Calculated properties

Crystal & Symmetry & Method & Remark & Result \\
\hline
trigonal Th$_3$Sc$_3$Zr$_4$Pt$_7$Au$_3$Pb$_7$Sn$_3$ & P3m1 & r²SCAN+rVV10 & - & unit cell volume 675.3 Å³; number of formula units Z 1; volume per atom 22.51 Å³ \\
rhombohedral Pd & R$\bar{3}$m & AM05 & - & conventional cell volume (hexagonal axes, 9 atoms) 130.1 Å³ \\
trigonal Na$_3$Sb(AsF$_6$)$_2$F$_6$ & P312 & DFT-r2SCAN & - & unit cell volume 329.3 Å³; number of formula units Z 1 \\
cubic LiYPdSn & F$\bar{4}$3m & DFT (LDA) & - & volume of the conventional unit cell 284.9 Å³; number of atoms in the cell 16; volume per atom 17.80 Å³ \\
fcc Rn & - & r²SCAN+D3(BJ) & doubtful: two programs disagree under rVV10 & volume of the conventional unit cell 264.8 Å³; number of atoms in the cell 4; volume per atom 66.20 Å³ \\
BaPdCuGa & R3m & DFT (LDA) & - & conventional cell volume (hexagonal axes, 12 atoms) 261.3 Å³ \\
HgZnSeTe & P-4m2 & DFT-PBEsol & - & cell volume (8 atoms) 225.9 Å³ \\
hexagonal BaCd$_2$As$_2$ & P6$_3$/mmc & r²SCAN+rVV10 & - & volume of the conventional unit cell (Z = 2) 272.5 Å³ \\
hexagonal HfAu$_2$Zn & P6$_3$/mmc & DFT-r2SCAN & - & conventional cell volume (8 atoms) 144.3 Å³ \\
tetragonal BaSrCaFeO$_6$ & P4/nmm & DFT-PBEsol & - & unit cell volume 263.8 Å³; number of formula units Z 2 \\
orthorhombic BaSrSnO$_4$ & Cmcm & DFT-PBEsol & - & unit cell volume (Z = 4) 434.9 Å³ \\
rhombohedral HfSnS$_4$ & R$\bar{3}$m & DFT-PBEsol & - & volume of the unit cell (hexagonal axes) 381.4 Å³; number of formula units Z 3; volume per atom 21.19 Å³ \\
orthorhombic CaCu$_2$O$_3$ & Pmmn & DFT-HSE06 & - & volume of the conventional unit cell 148.2 Å³; number of atoms in the cell 12 \\
tetragonal BaCu$_2$O$_4$ & I4$_1$/a & PET-OMat-S (machine-learned potential) & - & unit cell volume (28 atoms) 385.4 Å³ \\
hexagonal Ca$_3$CrN$_3$ & P6$_3$/m & r²SCAN+rVV10 & - & unit cell volume (Z = 2) 225.4 Å³; volume per atom 16.10 Å³ \\
monoclinic Ga$_4$Al$_4$Sb$_3$As$_5$ & Pm & MACE-MPA-0 (machine-learned potential) & - & cell volume V (16 atoms) 411.9 Å³ \\